{"formula": "InMnLa3S7", "sg": "P6_3", "xc": "r2SCAN meta-GGA", "mean local plus induced spin moment per Mn atom [μ_B]": 4.93}